First-principles data

Y2Si3 (yttrium silicide) [Imm2] was studied in r2SCAN, where its unit-cell volume (Z = 2) equals 212.0 Å³. GeSiTe3 [P-3] was studied in r2SCAN+rVV10, where its cell volume (10 atoms) equals 334.4 Å³ and its volume per atom equals 33.44 Å³. Within PET-OMAD-S+D3(BJ) (machine-learned potential), LiPSe2 [Cc] is found to have a unit cell volume of 292.5 Å³ and a number of formula units Z of 4. Within PBEsol, AgZnIn2 intermetallic [R-3m] is found to have a cell volume (hexagonal axes) of 240.4 Å³ and a number of atoms in the cell of 12. BaZnBe2O4 (barium zinc beryllium oxide) [P-62c] was studied in r2SCAN, where its volume of the unit cell equals 193.0 Å³ and its number of formula units Z equals 2. Li2CN2 (lithium cyanamide) [I4/mmm] was studied in r2SCAN, where its volume of the conventional unit cell equals 115.6 Å³ and its number of atoms in the cell equals 10. Within B3PW91, Pb3Hg3S4Se2 [P3m1] is found to have a unit-cell volume (Z = 1) of 385.9 Å³. Within EAM (force field), Ti8Al intermetallic [I4/mmm] is found to have a conventional cell volume (Z = 2) of 313.9 Å³. Eu3Al2F12 (europium aluminum fluoride) [P-3] was studied in PBE, where its conventional cell volume (Z = 1) equals 258.1 Å³ and its volume per atom equals 15.18 Å³. Within PBE, Ti4MoN5 (titanium molybdenum nitride) [R-3m] is found to have a volume of the unit cell (hexagonal axes, Z = 3) of 292.7 Å³ and a volume per atom of 9.757 Å³. Ag5Au2Zn4 intermetallic [C2/m] was studied in r2SCAN, where its unit cell volume (Z = 2) equals 354.2 Å³. Tl2Cu2TiSe4 (thallium copper titanium selenide) [C2/m] was studied in SevenNet-0 (machine-learned potential), where its cell volume V equals 414.7 Å³ and its number of formula units Z equals 2. C15 ScAl2 [Fd-3m] was studied in r2SCAN, where its conventional cell volume equals 431.5 Å³ and its number of formula units Z equals 8. Within PBEsol, B6N3AsP2 [Cm] is found to have a conventional cell volume of 212.0 Å³ and a number of formula units Z of 2. α-aluminum was studied in PBEsol, where its volume of the unit cell (4 atoms) equals 64.84 Å³. Within PET-MAD-S 1.6 (machine-learned potential), NbMo2 [Fmmm] is found to have a unit cell volume (12 atoms) of 197.3 Å³. SnC3Si12 [Fmm2] was studied in PET-MAD-S 1.6 (machine-learned potential), where its volume of the unit cell equals 1050 Å³, its number of formula units Z equals 4 and its volume per atom equals 16.41 Å³. W3Mo4 [R-3m] was studied in PET-OMat-S (machine-learned potential), where its volume of the conventional unit cell (hexagonal axes, 21 atoms) equals 344.8 Å³. Within PBEsol, CoNiSn2 [Pnnm] is found to have a cell volume V of 132.8 Å³ and a number of atoms in the cell of 8. Ta7Mo2Sb [P4/nmm] was studied in r2SCAN+rVV10, where its cell volume V equals 364.6 Å³, its number of atoms in the cell equals 20 and its volume per atom equals 18.23 Å³. SrPd2AsGe [I4mm] was studied in r2SCAN, where its conventional cell volume equals 198.3 Å³, its number of atoms in the cell equals 10 and its volume per atom equals 19.83 Å³. Within r2SCAN, Na2Cu4Hg2S5 (sodium copper mercury sulfide) [Fmm2] is found to have a unit-cell volume of 1050 Å³, a number of formula units Z of 4 and a volume per atom of 20.20 Å³. Within r2SCAN+SOC, Y2Pt2Sn [P4/mbm] is found to have a cell volume V of 218.9 Å³ and a number of atoms in the cell of 10. Within HSEsol, Be8SnSi8Sb15 [C2] is found to have a unit-cell volume of 1524 Å³ and a number of atoms in the cell of 64.